{"compound": "Ga3PAsSb", "space_group": "P3m1", "method": "PET-MAD-S 1.6 (machine-learned potential)", "volume of the conventional unit cell [Å³]": 143.3, "number of formula units Z": 1}
{"compound": "rhombohedral Pt₃Sn₂TeS", "space_group": "R3m", "method": "MACE-MPA-0 (machine-learned potential)", "remark": "doubtful: it relaxed to a cell whose proportions differ from the given one's by over 8%", "conventional cell volume (hexagonal axes, Z = 3) [Å³]": 454.3}